Calculated properties

With r²SCAN, we obtain for Mg2CuAu9 (space group P4/mmm) a bulk resistivity times mean free path along the axis where the product is largest of 10.3 ×10⁻¹⁶ Ω m².

With r²SCAN, we obtain for Y3Mg2Pd3 (space group P63/mcm) a bulk resistivity times mean free path along the axis where the product is largest of 23.6 ×10⁻¹⁶ Ω m².

With r²SCAN, we obtain for Fe3PdAl4 (space group P2/m) a bulk resistivity times mean free path along the axis where the product is largest of 34.6 ×10⁻¹⁶ Ω m².

Calculations on Fe3Pt (space group Pmmm) with r²SCAN yield a bulk resistivity times mean free path along the axis where the product is largest of 11.4 ×10⁻¹⁶ Ω m² and a degree of transport spin polarisation of 64 %.

Calculations on ZrCuP (space group P4/nmm) with r²SCAN yield a bulk resistivity times mean free path along the axis where the product is largest of 30.8 ×10⁻¹⁶ Ω m².

With r²SCAN, we obtain for NbMoB2 (space group Pmc21) a bulk resistivity times mean free path along the axis where the product is largest of 10.9 ×10⁻¹⁶ Ω m².

With r²SCAN, we obtain for Ni7Ir2Cu2 (space group P-1) a bulk resistivity times mean free path along the axis where the product is largest of 15.9 ×10⁻¹⁶ Ω m² and a degree of transport spin polarisation of 46 %.

With r²SCAN, we obtain for Mg4IrSn (space group P-1) a bulk resistivity times mean free path along the axis where the product is largest of 46.2 ×10⁻¹⁶ Ω m².

Calculations on NbV5Mo6 (space group Immm) with r²SCAN yield a bulk resistivity times mean free path along the axis where the product is largest of 8.81 ×10⁻¹⁶ Ω m².

Calculations on Sc2HfGaC (space group P4/mmm) with r²SCAN yield a bulk resistivity times mean free path along the axis where the product is largest of 22.8 ×10⁻¹⁶ Ω m².

Calculations on ScTi2P (space group Cmcm) with r²SCAN yield a bulk resistivity times mean free path along the axis where the product is largest of 31.0 ×10⁻¹⁶ Ω m² and a degree of transport spin polarisation of 2 %.

Calculations on Bi3PdO7 (space group C2221) with r²SCAN yield a bulk resistivity times mean free path along the axis where the product is largest of 71.0 ×10⁻¹⁶ Ω m².

With r²SCAN, we obtain for Au2Zn (space group Cmcm) a bulk resistivity times mean free path along the axis where the product is largest of 13.5 ×10⁻¹⁶ Ω m².

Calculations on Y2ZrIr3 (space group P-3m1) with r²SCAN yield a bulk resistivity times mean free path along the axis where the product is largest of 12.4 ×10⁻¹⁶ Ω m².

With r²SCAN, we obtain for YMn6Al6 (space group Imm2) a bulk resistivity times mean free path along the axis where the product is largest of 40.4 ×10⁻¹⁶ Ω m².

With r²SCAN, we obtain for Cs2Au3Tl (space group Pmma) a bulk resistivity times mean free path along the axis where the product is largest of 394 ×10⁻¹⁶ Ω m².

With r²SCAN, we obtain for Nb2Fe6B (space group I4/mmm) a bulk resistivity times mean free path along the axis where the product is largest of 18.4 ×10⁻¹⁶ Ω m².

Calculations on Ni3Cu (space group Cmmm) with r²SCAN yield a bulk resistivity times mean free path along the axis where the product is largest of 8.11 ×10⁻¹⁶ Ω m² and a degree of transport spin polarisation of 29 %.

With r²SCAN, we obtain for AlIrO4 (space group Cmmm) a bulk resistivity times mean free path along the axis where the product is largest of 980 ×10⁻¹⁶ Ω m².

Calculations on URuSb2 (space group P4/nmm) with r²SCAN yield a bulk resistivity times mean free path along the axis where the product is largest of 51.6 ×10⁻¹⁶ Ω m².

With r²SCAN+rVV10, we obtain for AgMgSnSe4 (space group Imma) a bulk resistivity times mean free path along the axis where the product is largest of 98.3 ×10⁻¹⁶ Ω m².

With r²SCAN, we obtain for Ta3Ge2 (space group P4/mbm) a bulk resistivity times mean free path along the axis where the product is largest of 20.8 ×10⁻¹⁶ Ω m².

With r²SCAN, we obtain for Ni8AlAs2 (space group Immm) a bulk resistivity times mean free path along the axis where the product is largest of 19.9 ×10⁻¹⁶ Ω m².

With r²SCAN, we obtain for HfCrGe (space group P-62m) a bulk resistivity times mean free path along the axis where the product is largest of 72.8 ×10⁻¹⁶ Ω m² and a degree of transport spin polarisation of 20 %.